First-principles data

We ran PET-OMAD-S (machine-learned potential) on intermetallic Ti$_2$MoAl$_2$ (Amm2) and found that its lowest ω$_{opt}$(Γ) (< 0 if imaginary) is -107.0 1/cm.
When ThSi2-type YSi2 (I41/amd) (-1.5% biaxial strain in the (110) plane) is calculated with PBEsol, the lowest ω$_{opt}$(Γ) (< 0 if imaginary) is 107.9 1/cm.